Calculated properties

| Crystal | Symmetry | System | Functional | Calculated smallest direct gap [eV] | Strain energy [meV per atom] | Axial stress under uniaxial loading (tensile positive) [GPa] |
|---|---|---|---|---|---|---|
| Cd3MgSeTe3 | P3m1 | +1.5% strain along [11-20], no Poisson relaxation | HSEsol | 1.319 | 1.467 | 0.958 |